First-principles data

At the the study of a defect (r²SCAN, against HSE06's band edges, with one trapped carrier's self-interaction removed) level, interstitial Ag (Ag_i) in wolframite-type gallium tantalate shows a defect formation energy E_f (EF at midgap, most favorable chemical potentials) of 5.01 eV and a ΔEf of the interstitial (EF at mid-gap, μ of the pure element) of 5.01 eV.
At the the study of a defect (r²SCAN, against HSE06's band edges) level, interstitial C (C_i) in In2WO6 [P212121] shows a defect formation energy E_f (EF at midgap, most favorable chemical potentials) of -0.86 eV and a ΔEf of the interstitial (EF at mid-gap, μ of the pure element) of -0.86 eV.
At the the study of a defect (r²SCAN, against HSE06's band edges) level, interstitial Na (Na_i) in Cu2ZnGeTe4 [I-4] shows a defect formation energy E_f (EF at midgap, most favorable chemical potentials) of 1.34 eV and a ΔEf of the interstitial (EF at mid-gap, μ of the pure element) of -0.51 eV.
According to the study of a defect (r²SCAN, against HSE06's band edges), interstitial Li (Li_i) in barium metasilicate [R-3m] has a defect formation energy E_f (EF at midgap, most favorable chemical potentials) of 1.16 eV and a ΔEf of the interstitial (EF at mid-gap, μ of the pure element) of 0.00 eV.
At the the study of a defect (r²SCAN, against HSE06's band edges, with one trapped carrier's self-interaction removed) level, interstitial Cl (Cl_i) in PZT 40/60 [Pmm2] shows a defect formation energy E_f (EF at midgap, most favorable chemical potentials) of 2.65 eV and a ΔEf of the interstitial (EF at mid-gap, μ of the pure element) of 0.98 eV.
At the the study of a defect (r²SCAN, against HSE06's band edges) level, interstitial Cl (Cl_i) in Cd2Ge2AsP3 [C2] shows a defect formation energy E_f (EF at midgap, most favorable chemical potentials) of 2.98 eV and a ΔEf of the interstitial (EF at mid-gap, μ of the pure element) of 1.12 eV.
At the the study of a defect (r²SCAN, against HSE06's band edges) level, interstitial H (H_i) in Cu4Si4As4SeS3 [Pm] shows a defect formation energy E_f (EF at midgap, most favorable chemical potentials) of 1.56 eV.
At the the study of a defect (r²SCAN, against HSE06's band edges) level, Bi at the Se position (BiSe) in Ag2Ga2Se3S [C2] shows a defect formation energy E_f (EF at midgap, most favorable chemical potentials) of 1.59 eV.